r2SCAN+rVV10 predicts that Cs2La2ZrSe6 (space group C2/m, No. 12) has an electron mass (along b) of 0.54 m_e, an electron mass (at 15° from [101]) of 0.89 m_e and an electron mass (at 5° from [10−1]) of 2.1 m_e. rev-vdW-DF2 gives FeTe3 (space group P2_1/m, No. 11) (at the lattice parameters of TiTe3) a mean distance to the nearest neighbour of 2.661 Å and a mean distance from the Fe site to its 8 nearest neighbours of 2.799 Å.